Calculated properties

Formula  Space group  Functional  Result
Zr6N (zirconium nitride)  P-31m, no. 162  DFT-r2SCAN  magnitude of the N quadrupole coupling constant 0.173 MHz; frequency of the uppermost N NQR line 0.130 MHz
intermetallic Nb2V3Ni  P63/mmc, no. 194  DFT-r2SCAN  magnitude of the V quadrupole coupling constant 3.46 MHz; frequency of the uppermost V NQR line 0.722 MHz; EFG Vzz (Ni) 0.56 ×10²¹ V/m²; η of the EFG at Ni 0.00; magnitude of the Ni quadrupole coupling constant 2.19 MHz; frequency of the uppermost Ni NQR line 1.10 MHz
intermetallic Th2ScNi2  P4/mbm, no. 127  DFT-r2SCAN  magnitude of the Sc quadrupole coupling constant 2.00 MHz; frequency of the uppermost Sc NQR line 0.429 MHz; EFG Vzz (Ni) 5.40 ×10²¹ V/m²; η of the EFG at Ni 0.71; magnitude of the Ni quadrupole coupling constant 21.2 MHz; frequency of the uppermost Ni NQR line 11.4 MHz
La3PdAg2In3  P-62m  DFT-r2SCAN  magnitude of the In quadrupole coupling constant 117 MHz; frequency of the uppermost In NQR line 19.1 MHz
BiOF  Pnma  DFT-r2SCAN  magnitude of the O quadrupole coupling constant 2.85 MHz; frequency of the uppermost O NQR line 0.854 MHz; EFG Vzz (F) -3.39 ×10²¹ V/m²; η of the EFG at F 0.81
intermetallic MoNi4Cu2  Cmmm, no. 65  DFT-r2SCAN  magnitude of the Cu quadrupole coupling constant 7.61 MHz; frequency of the uppermost Cu NQR line 3.82 MHz
PdBiAs2 (palladium bismuth arsenide)  C2/m, no. 12  DFT-r2SCAN  magnitude of the As quadrupole coupling constant 89.8 MHz; frequency of the uppermost As NQR line 46.5 MHz
intermetallic BaPd6Al12  R-3m, no. 166  DFT-r2SCAN  magnitude of the Pd quadrupole coupling constant 29.4 MHz; frequency of the uppermost Pd NQR line 7.83 MHz